Computed values

crystal	symmetry	system	method	remark	result
Zn2SnSe4	I-4	F at the Se position (FSe)	r2SCAN+rVV10 with HSE06 band edges	-	transition level above valence band (+1/0) 0.94 eV; transition level below conduction band (+1/0) 0.83 eV; transition level above valence band (0/-1) 0.97 eV; transition level below conduction band (0/-1) 0.80 eV
amorphous O-W (25 at.% W, balance O)	-	S at the O position (SO), mean over sites	HSE06	this method failed its lab check; a learned potential made the glass; the carrier often lies away from the defect	transition level above valence band (0/-1) 3.40 eV; transition level below conduction band (0/-1) 0.36 eV